- AgMgLaCa (F-43m): DFT-r2SCAN volume of the unit cell 457.0 Å³, number of formula units Z 4